Computed values

PBE+D3 run on berndtite (tin(IV) sulfide) (P-3m1, No. 164), (0001) biaxial strain, ε = +0.5% finished: V/N = 23.5 Å³/atom
r2SCAN run on RbMnN2 (Fd-3m, No. 227) finished: crystallographic density D_x = 4.44 g/cm^3, energy relative to competing phases = 22 meV per atom, cohesive energy (E_coh) = 3.73 eV atom⁻¹, total DOS at the Fermi energy = 0.43 per eV per atom